First-principles data

At the r2SCAN level, orthorhombic TaCo₆Ti₅ [Cmmm] shows a total spin moment per formula unit of 6.39 μB.
At the PBEsol level, MnPdCuGe2 [I-4m2] (remark: another spin order may be lower) shows a total spin moment per formula unit of 3.57 μB.
According to PBE, cubic Ba₃CdS₄ [I4̄3m] has a magnetic moment of 0.00 μB/formula unit.
According to HSE06, Fe2RuZn3 [P4/mmm] (remark: doubtful: the cell isn't fully relaxed; another spin order may be lower) has a net magnetic moment of 6.5 μB/formula unit.
At the PBE level, tetragonal SrRh₄Sn₂ [I4/mcm] shows a magnetic moment of 0.00 μB/formula unit.
According to r2SCAN, trigonal Co₂GeSi₂ [P3̄m1] has a net magnetic moment of 0.00 μB per formula unit.
At the PW91 level, tetragonal VFe₂Co [P4/mmm] (remark: doubtful) shows a total spin moment of 4.50 μB/formula unit.
According to r2SCAN, KCdP [P4/nmm] has a total spin moment per formula unit of 0.00 μB.
At the r2SCAN level, tetragonal IrTaO₄ [P4̄2₁m] shows a net moment per formula unit of 0.00 μB.
According to r²SCAN+rVV10, Bi2WO6 [I-42m] has a magnetic moment per formula unit of 0.00 μB.
According to PBEsol, tetragonal SrVFeP₂ [I4̄m2] (remark: another spin order may be lower) has a magnetic moment of 1.05 μB/formula unit.
According to r²SCAN+U, Ba2CrO4 [P21/c] has a net moment of 0.00 μB per formula unit.